Task: estimate the r²SCAN result for Sc2Fe2GeSiC in Cm.
Answer: bulk resistivity times mean free path along the axis where the product is largest 42.0 ×10⁻¹⁶ Ω m²

Q: What does r²SCAN give for Al2Cu3O18Se6 in P2_1/c?
A: The m*_DOS (electrons) is 14 m_e, the conduction-band effective DOS at 300 K is 1.3e+21 cm⁻³, the spacing of the two lowest conduction bands in the spin channel of the CBM is 0.01 eV, the hole effective mass m_p* is 38 m_e, the hole DOS effective mass is 11 m_e and the valence band effective density of states N_v at 300 K is 8.9e+20 cm⁻³.

Q: What does r²SCAN give for BaRh4O8 in R-3m?
A: The first-neighbor distance r(Rh–O) is 1.99 angstrom and the first-neighbor distance r(Ba–O) is 2.72 angstrom.

Task: estimate the r²SCAN result for AsCuO4Tl2 in P2_1.
Answer: electron Fröhlich coupling constant 3.36, E_b (electron polaron) 85 meV, conduction-band polaron mass 1.8 m_e, hole Fröhlich parameter α_h 7.72 and mean longitudinal optical phonon energy 24 meV